First-principles data

r²SCAN+rVV10 gives KNa2ScI6 (R3, no. 146) a mean atoms-in-molecules (AIM) charge on K of 0.82 e, a mean atoms-in-molecules (AIM) charge on Na of 0.87 e, a mean atoms-in-molecules (AIM) charge on Sc of 1.83 e and a mean atoms-in-molecules (AIM) charge on I of -0.73 e.